First-principles data

At the PBEsol on HSE06 bands with spin–orbit coupling level, electrons in HgO [P3221] shows a conductivity effective mass along a at room temperature of 2.2 mₑ and a conductivity effective mass along the c axis at room temperature of 0.56 mₑ.
At the PBEsol on HSE06 bands level, free carriers (electrons) in sellaite (MgF$_2$) shows a conductivity effective mass along a at room temperature of 0.55 mₑ and a conductivity effective mass along the c axis at room temperature of 0.53 mₑ.